Computed values

Sc35GeN32 in P4mm; r2SCAN meta-GGA; formation energy -2.06 eV/atom
Cd3SeTe2 in Imm2; HSE06 hybrid DFT (remark: doubtful: it includes the strain energy of another functional's geometry); formation energy -0.63 eV/atom